When the v_O^0 defect in tetragonal SrCrO3 (1c site (0.5, 0.5, 0), under O-rich conditions) is calculated with r2SCAN+U (remark: Another defect let the crystal relax to a form that is 9 meV per atom lower, so the crystal may be unstable, though in a metal so small a gain may come from the sampling of k-points), the unrelaxed formation energy is 3.65 eV and the change of net moment is 0.0 μB. When the v_Ti^0 defect in Ti3Se4 (#12) (2a position, fractional coordinates 0, 0, 0, titanium-rich environment) is calculated with r2SCAN meta-GGA, the unrelaxed formation energy is 1.65 eV. We ran r2SCAN meta-GGA on a neutral Ru vacancy in Y4Ru3Au (P4/mmm) (site 1c at 0.5 0.5 0, Ru-rich) and found that its unrelaxed formation energy is 0.58 eV and its change of net moment is 0.0 μB. We ran r2SCAN meta-GGA on the v_O^0 defect in Ba4Ti11O26 (#1) (1a position, fractional coordinates 0.22, 0.81, 0.15, oxygen-rich environment) and found that its unrelaxed formation energy is 5.38 eV and its change of net moment is 2 μB. When a neutral Mg vacancy in Sc3MgO (Pm-3m) (Mg-rich) is calculated with r2SCAN meta-GGA, the unrelaxed formation energy is 2.98 eV and the change of net moment is 0.1 μB. When the v_Mn^0 defect in TiNiSi-type MnCoGe (at the Mn-rich extreme) is calculated with r2SCAN meta-GGA, the unrelaxed formation energy is 2.04 eV. When the v_Al^0 defect in Ca3Al2Ge2 (#71) (at the Al-rich extreme) is calculated with r2SCAN meta-GGA, the unrelaxed formation energy is 1.76 eV. We ran r2SCAN meta-GGA on the v_Pt^0 defect in Cu3Au-type CrPt3 (at the Pt-rich extreme) and found that its unrelaxed formation energy is 1.73 eV and its change of net moment is 0.9 μB. We ran r2SCAN meta-GGA on the v_Ti^0 defect in ZrTi2N4 (#63) (at the Ti-rich extreme) and found that its unrelaxed formation energy is 12.35 eV and its change of net moment is 0.0 μB. We ran r2SCAN meta-GGA on the v_Mg^0 defect in anticotunnite Mg2Si (4c site (0.03, 0.25, 0.17), under Mg-rich conditions) and found that its unrelaxed formation energy is 1.71 eV. When the v_N^0 defect in Ca2NbN3 (#15) (Wyckoff position 8f (0.14, 0.44, 0.06), in the N-rich limit) is calculated with r2SCAN meta-GGA, the unrelaxed formation energy is 4.05 eV. When the v_Rh^0 defect in Ta2NbRh9 (#123) (1c site (0.5, 0.5, 0), under Rh-rich conditions) is calculated with r2SCAN meta-GGA, the unrelaxed formation energy is 2.96 eV and the change of net moment is 0.0 μB. When a neutral Mg vacancy in clinoenstatite (MgSiO3) (P21/c) (site 4e at 0.24 0.01 0.46, Mg-rich) is calculated with r2SCAN meta-GGA, the unrelaxed formation energy is 10.52 eV and the change of net moment is 2 μB. When the v_Ni^0 defect in Ni13In9 (#12) (under Ni-rich conditions, 8j site with fractional coordinates 0.19, 0.26, 0.16) is calculated with r2SCAN meta-GGA, the unrelaxed formation energy is 0.19 eV and the change of net moment is 0.0 μB. When the v_B^0 defect in W2B (#140) (at the B-rich extreme) is calculated with r2SCAN meta-GGA, the unrelaxed formation energy is 2.09 eV and the change of net moment is 0.0 μB. When the v_Ag^0 defect in La2Ag2O5 (#12) (at the Ag-rich extreme) is calculated with r2SCAN meta-GGA, the unrelaxed formation energy is 1.80 eV and the change of net moment is 0.0 μB. We ran r2SCAN meta-GGA on the v_Zn^0 defect in SrZn2 (#74) (at the Zn-rich extreme) and found that its unrelaxed formation energy is 1.06 eV. We ran r2SCAN meta-GGA on the v_P^0 defect in BiMg2O2(PO4) (#63) (at the P-rich extreme) and found that its unrelaxed formation energy is 17.52 eV and its change of net moment is 1 μB. When the v_Ge^0 defect in trigonal Ge2Sb2Te5 (at the Ge-rich extreme) is calculated with r2SCAN+rVV10, the unrelaxed formation energy is 0.87 eV. We ran r2SCAN meta-GGA on the v_P^0 defect in BaZnP2O7 (#2) (under P-rich conditions, 2i site with fractional coordinates 0.29, 0.69, 0.9) and found that its unrelaxed formation energy is 16.07 eV and its change of net moment is 1 μB. When the v_Nd^0 defect in Ba3NdRu2O9 (#194) (at the Nd-rich extreme) is calculated with r2SCAN meta-GGA, the unrelaxed formation energy is 10.48 eV and the change of net moment without 4f moments is 3 μB.